Simulation summary

| formula | space group | system | method | isomer shift against a source of ¹⁸⁹Ir (Os) [mm/s] |
|---|---|---|---|---|
| holmium osmium germanide Ho2OsGe2 | C2/m, No. 12 | Mössbauer signal from 189Os nuclei | r2SCAN | 0.29 |